Calculated properties

compound	symmetry	case	method	result
ordered Hf₀.₅Zr₀.₅O₂	I-4m2	+1.5% biaxial strain in the (001) plane, other dimensions held	PET-MAD-S 1.6 (machine-learned potential)	elastic strain energy 8.498 meV per atom; half-trace of the in-plane stress tensor (compression negative) 6.172 GPa
Cm₂Br₅	P2₁/m	-	r2SCAN+rVV10	electron effective mass along the b axis 8.6 m_e
Tm2S3	R-3c	electrons	DFT-HSE06	highest power factor normalised by the relaxation time at 300 K 36 ×10¹⁰ W/(m K² s); highest power factor normalised by the relaxation time at 600 K 61 ×10¹⁰ W/(m K² s); highest power factor normalised by the relaxation time at 900 K 76 ×10¹⁰ W/(m K² s)
Y₃MgAlS₇	P6₃	conduction electrons	HSE06 + SOC	Seebeck coefficient (1e+18 cm⁻³ doping, 600 K) -716 μV K⁻¹; Seebeck coefficient (1e+19 cm⁻³ doping, 600 K) -518 μV K⁻¹; Seebeck coefficient (1e+20 cm⁻³ doping, 600 K) -320 μV K⁻¹; Seebeck coefficient (1e+21 cm⁻³ doping, 600 K) -120 μV K⁻¹